First-principles data

Task: estimate the r²SCAN result for orthorhombic ordered Cd₀.₄Hg₀.₄Zn₀.₂Se (space group Imm2).
Answer: cell volume (20 atoms) 555.9 Å³ and volume per atom 27.80 Å³

Q: What does PET-MAD-S 1.6 (machine-learned potential) give for triclinic Sn₂Au₃Sb₂ (space group P1̄)?
A: The cell volume (Z = 1) is 171.0 Å³.

Q: What does r²SCAN+U give for 12R-Rb2LiFeF6 (space group R-3m)?
A: The cell volume (hexagonal axes, Z = 6) is 855.0 Å³.

Q: What does GGA-PBEsol give for cubic Sn₆SiO₈ (space group F4̄3m)?
A: The cell volume is 1087 Å³, the number of atoms in the cell is 60 and the volume per atom is 18.11 Å³.

Q: What does optB86b-vdW give for tetragonal HgRuZr₂ (space group P4/mmm)?
A: The cell volume (4 atoms) is 77.17 Å³.

Task: estimate the HISS+SOC result for AlB2-type VB2 (space group P6/mmm).
Answer: cell volume 22.48 Å³, number of atoms in the cell 3 and volume per atom 7.492 Å³

Q: What does PBE+D3(BJ) give for WReS3Te (space group P3m1)?
A: The cell volume is 114.9 Å³, the number of formula units Z is 1 and the volume per atom is 19.15 Å³.

Q: What does PET-MAD-S 1.6 (machine-learned potential) give for InGeSb (space group P63mc)?
A: The cell volume (6 atoms) is 163.2 Å³.